DFT results

The (11-20) surface of Mn3FeSi4 (space group R3) (ending in half a plane of Si over MnSi and, on the other side, ending in half a plane of Si over Si and FeSi) was studied in DFT (r2SCAN), where its mean surface energy equals 1.87 J/m² and its mean tensile surface stress averaged over directions equals 1.1 N/m. Within DFT (r2SCAN), Li6NClF2 (space group C2/m) is found to have a distance to the next valence band of 0.06 eV.